We ran DFT (r2SCAN) on Si2Ge3C7 (Cm) and found that its unit-cell volume is 277.9 Å³ and its number of atoms in the cell is 24. We ran DFT (r2SCAN) on Cu3AgO4 (Fmmm) and found that its unit-cell volume (32 atoms) is 373.7 Å³. We ran hybrid DFT (HSE06) on ScHf2N3 (P-3m1) and found that its unit-cell volume (6 atoms) is 68.71 Å³. When CaPb9Co2 (P6/mmm) is calculated with DFT (PBEsol), the unit-cell volume is 329.0 Å³ and the number of formula units Z is 1. When In2GaAlP4 (I-4) is calculated with DFT-LDA, the unit-cell volume (16 atoms) is 355.1 Å³. We ran DFT (r2SCAN) on Ta3VO10 (Pm) and found that its unit-cell volume is 187.8 Å³ and its number of formula units Z is 1. When vacancy-ordered double perovskite K2PtBr6 (Fm-3m) is calculated with PET-OMat-S (machine-learned potential), the unit-cell volume (36 atoms) is 1179 Å³. We ran BEEF-vdW on Pt2S3Te (P3m1) (remark: doubtful: it relaxed to a cell whose proportions differ from the given one's by over 8%) and found that its unit-cell volume (6 atoms) is 137.4 Å³ and its volume per atom is 22.91 Å³. We ran MS2 on Sc2AlHg (Fm-3m) and found that its unit-cell volume (16 atoms) is 327.9 Å³. When zinc-blende GaN (F-43m) is calculated with GFN1-xTB (tight binding), the unit-cell volume is 103.3 Å³ and the number of formula units Z is 4. We ran r2SCAN+rVV10 on C7H6BNO3 (P21/c) and found that its unit-cell volume is 672.5 Å³, its number of atoms in the cell is 72 and its volume per atom is 9.340 Å³. We ran DFT (r2SCAN) on In3GaP4 (P-43m) and found that its unit-cell volume is 194.3 Å³, its number of atoms in the cell is 8 and its volume per atom is 24.29 Å³. We ran DFT (r2SCAN) on Ta2MnPd9 (P4/mmm) and found that its unit-cell volume is 181.7 Å³, its number of formula units Z is 1 and its volume per atom is 15.14 Å³. When Fe2CoNi (F222) is calculated with MEAM (force field), the unit-cell volume (Z = 4) is 183.7 Å³ and the volume per atom is 11.48 Å³. We ran DFT (PBE) on La2C (R-3m) and found that its unit-cell volume (hexagonal axes) is 251.6 Å³ and its number of formula units Z is 3. We ran DFT (PBE) on TbAuSi (P63/mmc) and found that its unit-cell volume is 126.0 Å³ and its number of atoms in the cell is 6. When NiAlSb (P4/nmm) is calculated with r2SCAN+rVV10, the unit-cell volume is 101.9 Å³, the number of formula units Z is 2 and the volume per atom is 16.99 Å³. We ran mBEEF on TiCo4Ir (F-43m) (remark: doubtful) and found that its unit-cell volume (24 atoms) is 285.5 Å³ and its volume per atom is 11.90 Å³. We ran BEEF-vdW on Y2Pt2Ag (Immm) (remark: doubtful: it relaxed to a cell whose proportions differ from the given one's by over 8%) and found that its unit-cell volume (10 atoms) is 220.3 Å³. When alpha-GeSe (Pnma) is calculated with DFT-LDA, the unit-cell volume (Z = 4) is 174.1 Å³. We ran DFT (PBEsol) on kesterite Ag2ZnGeS4 (I-4) and found that its unit-cell volume is 333.7 Å³ and its number of atoms in the cell is 16. When CuHCl2F (Pnma) is calculated with DFT (r2SCAN), the unit-cell volume is 361.8 Å³ and the number of formula units Z is 4. When Cs3NaMoWO8 (P3m1) is calculated with LC-ωPBE, the unit-cell volume is 293.3 Å³ and the number of atoms in the cell is 14. When Zn6SeSTe4 (P3) is calculated with DFT (r2SCAN), the unit-cell volume is 311.2 Å³ and the number of formula units Z is 1.